Calculated properties

PET-OMat-S (machine-learned potential) run on YZn3Ru2 (Cmmm) finished: unit-cell volume = 203.4 Å³, number of atoms in the cell = 12
MACE-MPA-0 (machine-learned potential) run on AlB2-type HfB2 (P6/mmm) finished: unit-cell volume = 29.95 Å³, number of atoms in the cell = 3
r2SCAN+D3(BJ) run on GeS2SnTe2 (P-3m1, #164) finished: unit-cell volume = 155.1 Å³, number of formula units Z = 1, volume per atom = 25.86 Å³
PBEsol run on Ni2AgCuIn2 (P3m1) finished: unit-cell volume = 88.86 Å³, number of formula units Z = 1
r2SCAN run on Cu4Er3Si4 (Immm, #71) finished: unit-cell volume (Z = 2) = 357.7 Å³, volume per atom = 16.26 Å³
rev-vdW-DF2 run on BaAg2Pb2 (I4/mmm) finished: unit-cell volume = 303.7 Å³, number of atoms in the cell = 10, volume per atom = 30.37 Å³
r2SCAN+U run on Mn7O24P6 (P-1, #2) finished: unit-cell volume (37 atoms) = 429.9 Å³
SevenNet-l3i5 (machine-learned potential) run on AlCa8CdMg6 (Cmmm, #65) finished: unit-cell volume = 957.5 Å³, number of formula units Z = 2
Stillinger-Weber (force field) run on Hg3S5Se3Zn5 (P3m1, #156) finished: unit-cell volume (16 atoms) = 363.8 Å³
r2SCAN run on CaMg3Hf4Co6 (Pm) finished: unit-cell volume (14 atoms) = 229.4 Å³
AM05 run on zinc-blende AlP finished: unit-cell volume = 164.4 Å³, number of atoms in the cell = 8, volume per atom = 20.55 Å³
SCAN+rVV10 run on AlGaLa6Zn4 (I4/mmm, #139) finished: unit-cell volume (24 atoms) = 629.4 Å³
r2SCAN+rVV10 run on AsMn2TeTl (P4/nmm, #129) finished: unit-cell volume (Z = 2) = 254.4 Å³, volume per atom = 25.44 Å³
r2SCAN+D3(BJ) run on Br6CaSr2 (C2/m, #12) finished: unit-cell volume (18 atoms) = 610.4 Å³
r2SCAN+D3(BJ) run on LaPb3 (Pm-3m, #221) finished: unit-cell volume = 118.3 Å³, number of atoms in the cell = 4, volume per atom = 29.57 Å³
r2SCAN-L run on Au2Cs3P2Rb (Pm, #6) finished: unit-cell volume = 272.7 Å³, number of formula units Z = 1
r2SCAN run on CaCuOTe (P4/nmm) finished: unit-cell volume (Z = 2) = 183.8 Å³, volume per atom = 22.97 Å³
PBEsol run on AlAs3Ga4N2 (R3m, #160) finished: unit-cell volume (hexagonal axes) = 534.7 Å³, number of atoms in the cell = 30, volume per atom = 17.82 Å³
r2SCAN+rVV10 run on In2Ir3Li3 (P-4m2, #115) finished: unit-cell volume = 118.5 Å³, number of atoms in the cell = 8, volume per atom = 14.81 Å³
PBEsol run on Ba4Fe (Pm-3m, #221) finished: unit-cell volume (5 atoms) = 234.2 Å³
r2SCAN run on Sn2Ta (P6_222, #180) finished: unit-cell volume (Z = 3) = 185.0 Å³, volume per atom = 20.55 Å³
r2SCAN+D3(BJ) run on As3PTe6 (Pm, #6) (remark: doubtful: the cells may differ in a second way, such as a distortion that only some of them made, so their differences needn't come from the stated change) finished: unit-cell volume (Z = 1) = 280.6 Å³, volume per atom = 28.06 Å³
SevenNet-0 (machine-learned potential) run on HfO2 (P42/nmc) finished: unit-cell volume = 67.67 Å³, number of formula units Z = 2
PET-OMat-S (machine-learned potential) run on Cu2MgSeSnTe3 (Cm, #8) finished: unit-cell volume (16 atoms) = 465.0 Å³
r2SCAN+rVV10 run on In3Mo2S4Sn2 (R-3m, #166) finished: unit-cell volume (hexagonal axes) = 719.1 Å³, number of formula units Z = 3
PBEsol run on Al2B2Mo (Imm2, #44) finished: unit-cell volume = 123.8 Å³, number of atoms in the cell = 10
HSEsol run on Ag4GdIr3O32S8 (C2/m, #12) finished: unit-cell volume (96 atoms) = 1252 Å³, volume per atom = 13.04 Å³
r2SCAN run on S3SeZn4 (P-4m2, #115) finished: unit-cell volume (8 atoms) = 161.3 Å³
r2SCAN run on BaCa2O3 (P3, #143) finished: unit-cell volume = 1200 Å³, number of atoms in the cell = 72, volume per atom = 16.66 Å³
SG4 run on LaLuTa2O8 (C2) finished: unit-cell volume = 303.5 Å³, number of atoms in the cell = 24, volume per atom = 12.65 Å³
r2SCAN run on RbIrPoO6 (P312) finished: unit-cell volume (Z = 1) = 160.6 Å³
r2SCAN run on Al3As3InP (Amm2, #38) finished: unit-cell volume = 376.1 Å³, number of formula units Z = 2